Calculated properties

Calculations on rhombohedral yttrium uranium oxide Y6UO12 in No. 148 (T/K = 300) with r2SCAN meta-GGA yield a third-order force as a percentage of the second-order force for classical thermal displacements of 14, a Γ_4ph as a percentage of Γ_total for heat-carrying phonons of 12 and a coherence contribution to lattice thermal conductivity in percent of 10.

Calculations on YSbF8 in P21/m (at 300 K) with r2SCAN meta-GGA yield a third-order force as a percentage of the second-order force for classical thermal displacements of 17, a Γ_4ph as a percentage of Γ_total for heat-carrying phonons of 15 and a coherence contribution to lattice thermal conductivity in percent of 21.

With r2SCAN meta-GGA, we obtain for trigonal La2O2Se in No. 164 (T/K = 300) a third-order force as a percentage of the second-order force for classical thermal displacements of 14, a Γ_4ph as a percentage of Γ_total for heat-carrying phonons of 5 and a coherence contribution to lattice thermal conductivity in percent of 1.

With r²SCAN+rVV10, we obtain for rhombohedral thallium neodymium sulfide TlNdS2 in No. 166 (T/K = 300) a third-order force as a percentage of the second-order force for classical thermal displacements of 21, a Γ_4ph as a percentage of Γ_total for heat-carrying phonons of 19 and a coherence contribution to lattice thermal conductivity in percent of 4.

Calculations on γ2-Mn5Al8 in R3m (at 300 K) with r2SCAN meta-GGA yield a third-order force as a percentage of the second-order force for classical thermal displacements of 16, a Γ_4ph as a percentage of Γ_total for heat-carrying phonons of 7 and a coherence contribution to lattice thermal conductivity in percent of 20.

With r2SCAN meta-GGA, we obtain for tetragonal zinc manganese gallium sulfide ZnMnGa4S8 in No. 81 (T/K = 600) a third-order force as a percentage of the second-order force for classical thermal displacements of 24, a Γ_4ph as a percentage of Γ_total for heat-carrying phonons of 15 and a coherence contribution to lattice thermal conductivity in percent of 3.

Calculations on monoclinic Ag2In2TeS3 in No. 5 (T/K = 300) with r²SCAN+rVV10 yield a third-order force as a percentage of the second-order force for classical thermal displacements of 24, a Γ_4ph as a percentage of Γ_total for heat-carrying phonons of 33 and a coherence contribution to lattice thermal conductivity in percent of 18.

Calculations on Cu3In3O8 in P21/c (at 300 K) with r2SCAN meta-GGA yield a third-order force as a percentage of the second-order force for classical thermal displacements of 17, a Γ_4ph as a percentage of Γ_total for heat-carrying phonons of 5 and a coherence contribution to lattice thermal conductivity in percent of 6.

With r²SCAN+U, we obtain for tetragonal NiMnTeO6 in No. 102 (T/K = 600) a third-order force as a percentage of the second-order force for classical thermal displacements of 19, a Γ_4ph as a percentage of Γ_total for heat-carrying phonons of 6 and a coherence contribution to lattice thermal conductivity in percent of 4.

Calculations on Y2TiVO6 in P21/c (at 600 K) with r²SCAN+U yield a third-order force as a percentage of the second-order force for classical thermal displacements of 21, a Γ_4ph as a percentage of Γ_total for heat-carrying phonons of 12 and a coherence contribution to lattice thermal conductivity in percent of 24.

Calculations on orthorhombic holmium scandium sulfide HoScS3 in No. 62 (T/K = 600) with r2SCAN meta-GGA yield a third-order force as a percentage of the second-order force for classical thermal displacements of 23, a Γ_4ph as a percentage of Γ_total for heat-carrying phonons of 22 and a coherence contribution to lattice thermal conductivity in percent of 34.

Calculations on orthorhombic CdSnSbP in No. 24 (T/K = 300) with r²SCAN+rVV10 yield a third-order force as a percentage of the second-order force for classical thermal displacements of 19, a Γ_4ph as a percentage of Γ_total for heat-carrying phonons of 16 and a coherence contribution to lattice thermal conductivity in percent of 1.